When CaRu2GeAs [I4mm] is calculated with SCAN+rVV10, the unit cell volume is 176.3 Å³ and the number of atoms in the cell is 10.
We ran LAK on Ti2As [P-62m] and found that its unit cell volume (9 atoms) is 147.2 Å³.
We ran PET-MAD-S 1.6 (machine-learned potential) on ZrIrSi [Pnma] and found that its volume of the conventional unit cell is 192.9 Å³, its number of formula units Z is 4 and its volume per atom is 16.08 Å³.
When Pb2TeI2 [P-3m1] is calculated with vdW-DF3-opt2, the cell volume is 391.2 Å³ and the number of formula units Z is 2.
When ScSiGeTaO8 [I-4m2] is calculated with vdW-DF2, the volume of the unit cell (24 atoms) is 278.3 Å³.
We ran MACE-MPA-0 (machine-learned potential) on SnZnO2 [Pm] and found that its cell volume is 180.4 Å³, its number of formula units Z is 3 and its volume per atom is 15.04 Å³.
We ran r2SCAN+rVV10 on AgCu2AsTe4 [I-42m] and found that its volume of the conventional unit cell is 440.5 Å³ and its number of formula units Z is 2.
When delta-NbH2 is calculated with GGA-PBEsol, the volume of the unit cell is 92.04 Å³ and the number of formula units Z is 4.
We ran LAK on anti-CdI2-type Ta2C and found that its cell volume (Z = 1) is 42.45 Å³.
When TiO [F-43m] is calculated with r²SCAN, the cell volume V is 583.5 Å³ and the number of atoms in the cell is 56.
We ran mBEEF on TaAu2Cu [P4/mmm] and found that its cell volume is 61.62 Å³ and its number of atoms in the cell is 4.
We ran GGA-PBEsol on Ba3In2As4 [C2/c] and found that its conventional cell volume is 1131 Å³ and its number of formula units Z is 4.
We ran PET-OMAD-S (machine-learned potential) on NaLiS [F-43m] and found that its unit cell volume is 232.5 Å³, its number of atoms in the cell is 12 and its volume per atom is 19.38 Å³.
We ran GGA-PBEsol on CdMg4SSe4 [Imm2] and found that its unit cell volume is 515.4 Å³ and its number of formula units Z is 2.
We ran r²SCAN on Ti2Si [Pnma] and found that its unit cell volume is 182.6 Å³, its number of formula units Z is 4 and its volume per atom is 15.22 Å³.
When RuCo5Cu2 [Immm] is calculated with GGA-PBEsol, the conventional cell volume is 175.9 Å³ and the number of formula units Z is 2.
We ran r²SCAN on AuZn3 [Pm-3m] and found that its volume of the conventional unit cell (4 atoms) is 59.27 Å³ and its volume per atom is 14.82 Å³.
When Sr2Ga3Ge [Fmmm] is calculated with r²SCAN, the conventional cell volume (Z = 8) is 1209 Å³.
We ran r2SCAN+rVV10 on VFe3GeTe2 [P6_3/mmc] and found that its unit cell volume (Z = 2) is 244.9 Å³ and its volume per atom is 17.49 Å³.
We ran r2SCAN+U on monoclinic MgWO4 and found that its unit cell volume is 131.2 Å³, its number of formula units Z is 2 and its volume per atom is 10.93 Å³.
We ran GGA-PBEsol on Ni4GeSi [R-3m] and found that its unit cell volume (hexagonal axes) is 225.8 Å³, its number of formula units Z is 3 and its volume per atom is 12.55 Å³.
We ran PET-MAD-S 1.6 (machine-learned potential) on Ca4Ag3Ge [R-3m] and found that its unit cell volume (hexagonal axes) is 589.0 Å³ and its number of formula units Z is 3.
When P2Se [P2_1/m] is calculated with r2SCAN+D3(BJ), the cell volume is 126.3 Å³ and the number of atoms in the cell is 6.
We ran LDA on Y6AlGaN2 [Fm-3m] and found that its unit-cell volume (40 atoms) is 810.2 Å³ and its volume per atom is 20.26 Å³.